Calculated properties

With revPBE, we obtain for rock-salt HfN (Fm-3m) a cell volume V of 95.55 Å³ and a number of atoms in the cell of 8.

With rev-vdW-DF2, we obtain for GeSiC<sub>2</sub> (R3m) a unit-cell volume (hexagonal axes) of 180.7 Å³ and a number of formula units Z of 3.